r2SCAN+rVV10 gives K2InSb in Pbcm a color coordinate L* of 68, a redness (a*) of -2, a CIELAB yellow-blue coordinate b* of -4 and a chroma C* of 5. HSE06 hybrid DFT predicts that scheelite-type EuMoO4 has a clamped-ion dielectric permittivity ε(∞) of 5.65, an index of refraction of 2.38, a double refraction of 0.117, an electronic zero-frequency reflectivity R(0) of 0.166 and an electronic polarizability volume of 12.1 Å³ per formula unit. r2SCAN meta-GGA predicts that Cu4AuIn in F-43m has a shear modulus μ of 30.6 GPa, an E-modulus of 85.4 GPa, a Poisson's ratio of 0.39, a density ρ of 11.2 g/cm³, a bulk modulus of 134 GPa and a universal elastic anisotropy (A_U) of 0.33. r2SCAN meta-GGA predicts that Ti2Co2Ir2ZnAl in P-4m2 has a B_0 of 203 GPa. optB86b-vdW predicts that Ga3AlP4 in P3m1 (lattice fixed to that of Ga3AlAs4) has a computed energy gap of 0.86 eV. SevenNet-0 (machine-learned potential) gives thortveitite-type Co2As2O7 (remark: doubtful: the cell is unstable against strain in DFT) a B_0 of 85 GPa. r2SCAN meta-GGA predicts that CrGa2 in P6/mmm (remark: without LO-TO splitting) has a highest optical phonon frequency at Γ of 236 cm-1. r2SCAN+rVV10 gives TeSe in Fm-3m an absorption cross section per unit volume of a small sphere in water from 400 to 700 nm of 1.4 μm²/μm³ and an absorption cross section per unit volume of a small sphere in water from 700 to 1350 nm of 0.24 μm²/μm³. r2SCAN meta-GGA gives V3SiC in Pnma an absorption cross section per unit volume of a small sphere in water from 400 to 700 nm of 14 μm²/μm³ and an absorption cross section per unit volume of a small sphere in water from 700 to 1350 nm of 4.4 μm²/μm³. r2SCAN+U gives Rb2CuCoF6 in Cmmm an average Bader volume of Rb of 21.7 Å^3, an average Bader volume of Cu of 9.1 Å^3, an average Bader volume of Co of 9.0 Å^3 and an average Bader volume of F of 13.1 Å^3. r2SCAN+SOC gives Sc3CoNi2 in P4/mmm a spin-only magnetisation of 0.12 T. r2SCAN+rVV10 gives RbTlPdBr4 in Pmmm a main component V_zz of the EFG tensor at Rb of 1.15 ×10²¹ V/m², a η_Q(Rb) of 0.12, an absolute value of the nuclear quadrupole coupling constant of rubidium of 3.70 MHz, a highest pure quadrupole resonance frequency of rubidium of 1.86 MHz, a main component V_zz of the EFG tensor at Tl of -3.70 ×10²¹ V/m² and a η_Q(Tl) of 0.60. r2SCAN+rVV10 predicts that bilayer arsenic has a work of separation of 0.211 J/m^2, a tangential interface stiffness (K_t) of 10.1 GPa/nm and an interlayer distance between facing atomic planes of 3.37 Å. r2SCAN+U predicts that Fe2P5O16 in P2/c has a density ρ of 2.73 g/cm³. r2SCAN meta-GGA predicts that CaBi2O6 in P-31m (+1% biaxial strain in the (0001) plane) has a lowest zone-center optical phonon frequency (negative if imaginary) of 74.91 cm-1. r2SCAN+rVV10 predicts that Cs4PaO5 in I4 has a DOS at the Fermi level of 0.68 per eV per atom. r2SCAN meta-GGA predicts that Sc3Pd2Zn in P4/mmm has a ΔH_f of -0.77 eV per atom. PET-MAD-S 1.6 (machine-learned potential) predicts that Mg2Y2Au2AgZn in P-4m2 has a Voigt–Reuss–Hill shear modulus of 15.58 GPa, a Young's modulus (Voigt–Reuss–Hill average) of 43.34 GPa, a C11 of 88.55 GPa, a C12 of 52.83 GPa, a C13 of 57.25 GPa and a C33 of 85.77 GPa. HSE06+SOC predicts that electron transport in Ba2SrSeO6 in Fm-3m has a Seebeck coefficient at 900 K and a carrier concentration of 1e+18 cm⁻³ of -581 μV K⁻¹, a Seebeck coefficient at 900 K and a carrier concentration of 1e+19 cm⁻³ of -386 μV K⁻¹, a Seebeck coefficient at 900 K and a carrier concentration of 1e+20 cm⁻³ of -213 μV K⁻¹ and a Seebeck coefficient at 900 K and a carrier concentration of 1e+21 cm⁻³ of -111 μV K⁻¹. HSE06 hybrid DFT gives BaCN2 in I4/mcm a computed minimum direct band gap of 4.02 eV, a bandgap calculated with spin–orbit coupling (SOC) of 3.81 eV, a density ρ of 4.50 g/cm³ and an energy relative to competing phases of 31 meV/atom. As measured, BaCN2 (orthorhombic, Pn21a or Pnma) has a density of 3.11 g/cm³ (single crystal, X-ray density, X-ray diffraction). r2SCAN+U predicts that Ba8Mn3Ta4O24 in P-3m1 has a ΔH_f of -3.02 eV per atom. r2SCAN+U gives Ni2Ga2O5 in C2/m a volume per atom of 10.0 Å3/atom. r2SCAN+rVV10 gives the Cs2WSe4(001) surface in Pnma a surface ionisation energy of 4.88 eV. HSE06 hybrid DFT predicts that KSrGd2Y3O5Cl6 in Cm has a computed minimum direct band gap of 0.94 eV, a density ρ of 3.86 g/cm³ and an energy relative to competing phases of 72 meV/atom. r2SCAN+U predicts that RbSrNpBr6 in P-31c has a magnitude of the spin contribution to the neptunium magnetic moment in the presence of SOC of 3.65 μ_B and a total spin magnetic moment with spin-orbit coupling of 3.88 μB per formula unit. r2SCAN meta-GGA predicts that La2GeO4(CO3) in P-1 (absolute temperature 300 K) has a phononic part of the thermal conductivity for heat flow along the crystallographic a axis of 2.5 W/mK, a κ_lat (b axis) of 2.2 W/mK and a c-axis lattice thermal conductivity of 2.2 W/mK. vdW-DF-cx predicts that ZrIrCuZn in I-4m2 has a ΔH_f of -0.45 eV per atom. r2SCAN+rVV10 gives C30H28F4N12O6 in P-1 an energy above the convex hull of 298 meV/atom, a cohesive energy E_c of 4.94 eV per atom and a density ρ of 1.52 g/cm³. r2SCAN meta-GGA predicts that Nd3Ir in Pnma has a net spin magnetisation M_spin of the non-4f electrons with SOC of 0.20 μB per formula unit. r2SCAN meta-GGA gives Ca3Ga2Si4 in C2/m a DOS at the Fermi level of 0.33 per eV per atom. HSE06 hybrid DFT gives the Ga5As2Sb3(100) surface in I-4m2 (6.3 Å thick film) a computed energy gap of 0.46 eV. HSE06 hybrid DFT gives a N antisite on the W site (N_W) in Sr3WN4 in Pmn2_1 a (1+/2+) thermodynamic transition level above the valence band edge of 1.68 eV and a (1+/2+) thermodynamic transition level below the conduction band edge of 1.45 eV.